compound, symmetry, system, functional, remark, result
HoBe13, Fm-3c, -, r2SCAN, -, σ_abs/V for a small spherical nanoparticle in water at λ = 400–700 nm 15 μm²/μm³; σ_abs/V for a small spherical nanoparticle in water at λ = 700–1350 nm 8.3 μm²/μm³
BaSb2Se4, P21/c, "Te on Sb's site, site 4e at 0.01 0.51 0.36, in the growth that favours it most", r²SCAN+rVV10 with HSE06 band edges, -, charge-state +1 formation energy (E_F at the VB maximum) -0.38 eV; charge-state -1 formation energy (E_F at the VB maximum) 1.43 eV
thortveitite-type Mg2O7P2, -, "S at the O position, 8j site at (0.23, 0.15, 0.22)", r²SCAN with HSE06 band edges, further charges may be stable, ZPL (e⁻ capture at q = +1) 5.75 eV; E_rel (e⁻ capture at q = +1) 1.53 eV; mean phonon energy ħω for electron capture at q = +1 73 meV; Huang–Rhys factor (lower bound) for electron capture in the +1 charge state 21.1; classical electron capture barrier ΔE_b (initial charge +1) 2.91 eV; peak photon energy emitted if electron capture by the +1 charge state is radiative 4.22 eV
B4Mo3Ti3, No. 38, (120) slab, r2SCAN, -, work function 4.47 eV